Simulation summary

DFT-r2SCAN gives Gd<sub>3</sub>Ni<sub>13</sub>B<sub>2</sub> (P6/mmm, hexagonal) (remark: metallic, and in good metals electrons carry most of the heat) a Pugh's ductility index (B/G) of 2.09, a speed of sound (longitudinal) of 5.46 km s⁻¹, a v<sub>t</sub> of 2.95 km s⁻¹, a mean sound velocity v<sub>m</sub> of 3.29 km s⁻¹, a Debye temperature of 421 K and a κ<sub>L</sub>,min of 1.2 W/mK.
DFT-r2SCAN predicts that an O monovacancy adjacent to a P atom occupying a Si lattice site (V<sub>O</sub>–P<sub>Si</sub>) in hafnon (HfSiO<sub>4</sub>) has a transition level (3+/+) above E<sub>v</sub> of 1.43 eV, a transition level (+/−) above E<sub>v</sub> of 4.89 eV and a transition level (−/3−) above E<sub>v</sub> of 4.95 eV.
DFT-r2SCAN gives V<sub>2</sub>Ni<sub>13</sub> (P-1, triclinic) a worst-axis ρ<sub>0λ</sub> of 15.2 ×10⁻¹⁶ Ω m² and a spin polarization of the current of 10 %.
r2SCAN+rVV10 predicts that Y<sub>2</sub>AlSb (Amm2, orthorhombic) has a modulus of rigidity of 46.9 GPa, an elastic modulus (E) of 116 GPa, a Poisson coefficient of 0.24, a density ρ of 5.31 g/cm³, a B of 74.3 GPa and a universal elastic anisotropy index of 0.95.
HSE06+D3(BJ) gives rhombohedral Sb<sub>2</sub>Te<sub>3</sub> (+0.8% uniaxial strain along [1-100]) an elastic strain energy of 0.475 meV/atom and a σ (uniaxial, tension positive) of 0.633 GPa.
DFT-r2SCAN predicts that La<sub>3</sub>Pd<sub>6</sub>Zn<sub>2</sub> (Im-3m, cubic) has an absolute value of the nuclear quadrupole coupling constant of palladium of 214 MHz, a Pd NQR frequency ν<sub>NQR</sub> (highest line) of 59.3 MHz, a zz component of the Zn electric-field-gradient tensor in its principal axis system of 6.93 ×10²¹ V/m², an EFG asymmetry parameter η at the Zn site of 0.00, an absolute value of the nuclear quadrupole coupling constant of zinc of 20.5 MHz and a Zn NQR frequency ν<sub>NQR</sub> (highest line) of 6.14 MHz.
PBEsol+D3(BJ) gives BiSeO (I4/mmm, tetragonal) (remark: doubtful: the gap is so narrow that the bands may be inverted) a harmonic mean of the directional hole effective masses of 0.138 m0.
DFT-r2SCAN predicts that Ag<sub>4</sub>Te (I4/m, tetragonal) has a reflectivity for light of wavelength 450 nm of 54 %, a reflectivity for light of wavelength 550 nm of 55 %, a reflectivity for light of wavelength 633 nm of 50 % and a reflectivity for light of wavelength 650 nm of 49 %.
r2SCAN+rVV10 gives orthorhombic GeS2 (Fdd2) (at 300 K) a median phonon group velocity (heat-carrying modes, κ<sub>max</sub> direction) of 1.3 km s⁻¹ and a median phonon scattering time for heat-carrying modes in the direction of best heat conduction of 5.0 ps.
DFT-r2SCAN predicts that MnAl (Pm-3m, cubic) (-1.6% biaxial strain in the (110) plane) has a theoretical energy gap of 0.00 eV.
DFT-HSE06 predicts that SrAl<sub>2</sub>Sb<sub>2</sub>O<sub>7</sub> (R32, rhombohedral) has a theoretical energy gap of 4.38 eV.
DFT-r2SCAN predicts that KAgTiF<sub>6</sub> (P312, trigonal) has a conduction-band density-of-states effective mass of 22 m0, an effective density of states for electrons at T = 300 K of 2.5e+21 per cm³, a splitting between the lowest and second-lowest conduction bands of 0.05 eV, a hole effective mass m<sub>p</sub>* of 44 m0, a valence-band density-of-states effective mass of 34 m0 and a valence band effective density of states N<sub>v</sub> at 300 K of 4.9e+21 per cm³.
r2SCAN+rVV10 gives molybdenum phosphide (0001) on Si<sub>3</sub>Ge (110) [diamond structure (100)] (remark: this method failed a lab check: work of separation) an interface separation energy of 4.03 J/m2.
DFT-r2SCAN predicts that LaPtAl<sub>2</sub>Si (I4mm, tetragonal) has a volume-normalised absorption cross-section of a small spherical particle in water over 400–700 nm of 14 μm²/μm³ and a volume-normalised absorption cross-section of a small spherical particle in water over 700–1350 nm of 4.9 μm²/μm³.
r2SCAN+rVV10 gives BaHfSe<sub>2</sub>S (P4/mmm, tetragonal) an in-plane electron effective mass m*<sub>ab</sub> of 0.17 m0 and an electron effective mass along [001] of 1.4 m0.
DFT-r2SCAN gives Rh<sub>2</sub>AuZn<sub>9</sub> (P4/mmm, tetragonal) a width of the hyperbolic frequency range of 0.00 eV and a mean ε2 over 800–2500 nm (interband only, no Drude term) of 50.